Calculated properties

Crystal, Space group, System, Method, Result
La6Sn2ON, Fm-3m, -, BLYP, density of states within about 0.4 eV of the Fermi level 0.922 states/eV per atom; energy of mixing from La3SnO and La3SnN in the Pm-3m structure -10.98 meV/atom
PtSn₂VSe₈, "P3m1, no. 156", +1.6% uniaxial deformation along [0001], r²SCAN+rVV10, density of states within about 0.4 eV of the Fermi level 0.258 states/eV per atom; spin polarisation near the Fermi level 66.07 %; largest spin moment on one atom 1.639 μB
Ga₂MnSbO₈, "Cmmm, no. 65", -, PBEsol, density of states within about 0.4 eV of the Fermi level 0.261 states/eV per atom; spin polarisation near the Fermi level 72.79 %; shear modulus (Hill average) 94.79 GPa; Young's modulus (Hill average) 246.2 GPa; largest spin moment on one atom 1.966 μB; Poisson's ratio (Hill average) 0.298
GaSb₅, "C2/c, no. 15", at 6 GPa, PBEsol, density of states within about 0.4 eV of the Fermi level 0.484 states/eV per atom
SnHgCu₂S₄, "Aem2, no. 39", -, PBEsol, density of states within about 0.4 eV of the Fermi level 0.257 states/eV per atom
AgSb2Br12, P-1, "+2.4% biaxial strain in the (001) plane, other dimensions held", HSE06+D3(BJ), density of states within about 0.4 eV of the Fermi level 0.213 states/eV per atom
SnGa₃Ag₂Sc₆, "I4mm, no. 107", -, LDA, density of states within about 0.4 eV of the Fermi level 0.797 states/eV per atom
TaSi₂, "P3₁12, no. 151", "Cr substitutional on Ta (CrTa), 1-in-9 replacement", HSE06, density of states within about 0.4 eV of the Fermi level 0.235 states/eV per atom
SnTa₂, "I4/mmm, no. 139", "Ti substitutional on Ta (TiTa), 1-in-18 replacement", HSE06, density of states within about 0.4 eV of the Fermi level 0.341 states/eV per atom
Ti3GaN2, P63/mmc, at 5 GPa, HISS, density of states within about 0.4 eV of the Fermi level 0.364 states/eV per atom
BaMgGe, P4/nmm, -, r2SCAN, density of states within about 0.4 eV of the Fermi level 0.117 states/eV per atom; shear modulus (Hill average) 24.98 GPa; Young's modulus (Hill average) 60.66 GPa; elastic constant C11 80.09 GPa; elastic constant C12 10.80 GPa; elastic constant C13 21.84 GPa
CaYAgIn, F-43m, -, LDA, density of states within about 0.4 eV of the Fermi level 0.573 states/eV per atom
NbRuO₄, "P4̄2₁m, no. 113", -, HSE06, density of states within about 0.4 eV of the Fermi level 0.255 states/eV per atom
BaPt2Ag2Au, Cccm, -, r²SCAN+rVV10, density of states within about 0.4 eV of the Fermi level 0.317 states/eV per atom
Cu₂CoTi, "Fmmm, no. 69", -, PBEsol, density of states within about 0.4 eV of the Fermi level 0.427 states/eV per atom; shear modulus (Hill average) 72.40 GPa; Young's modulus (Hill average) 192.5 GPa; Poisson's ratio (Hill average) 0.330; longitudinal speed of sound in a polycrystal 5.879 km/s; transverse speed of sound in a polycrystal 2.963 km/s
IrCa₄, "I4₁/amd, no. 141", -, vdW-DF3-opt2, density of states within about 0.4 eV of the Fermi level 0.600 states/eV per atom